First-principles data

Q: What does DFT (PBEsol) give for Mg2CdCaSe4 (Cm)?
A: The unit cell volume (16 atoms) is 458.3 Å³.

Q: What does PBEsol+D3(BJ) give for MgSnO3 (R32)?
A: The unit cell volume (hexagonal axes, 30 atoms) is 341.5 Å³.

Q: What does rev-vdW-DF2 give for ordered MoS1.5Se0.5 (P3m1)?
A: The conventional cell volume (6 atoms) is 110.8 Å³.

Q: What does r2SCANh give for Ag16Zn8TiSi7O32 (P1)?
A: The conventional cell volume (64 atoms) is 836.5 Å³.

Task: estimate the DFT (r2SCAN) result for Sc2V2C3 (C2/m).
Answer: unit cell volume 172.8 Å³ and number of atoms in the cell 14

Task: estimate the CHGNet 0.3.0 (machine-learned potential) result for Zn2SnSiO6 (R3).
Answer: conventional cell volume (hexagonal axes, 30 atoms) 307.1 Å³

Task: estimate the DFT (r2SCAN) result for ordered ZnS0.5Se0.5 (P3m1).
Answer: conventional cell volume 169.0 Å³ and number of atoms in the cell 8

Task: estimate the r2SCAN+U result for nickel metavanadate (C2/c).
Answer: conventional cell volume (36 atoms) 472.0 Å³

Task: estimate the r2SCAN+D3(BJ) result for InGaNAs (Cm).
Answer: cell volume (16 atoms) 294.6 Å³ and volume per atom 18.41 Å³

Task: estimate the DFT (r2SCAN) result for TmMoO4F (C2/m).
Answer: cell volume (Z = 4) 437.4 Å³

Q: What does optB88-vdW give for HfZr2TaSe8 (P2/m)?
A: The unit cell volume (12 atoms) is 299.0 Å³.

Q: What does SevenNet-l3i5 (machine-learned potential) give for Hf2ZrNbN4 (Pmmm)?
A: The conventional cell volume (8 atoms) is 93.23 Å³ and the volume per atom is 11.65 Å³.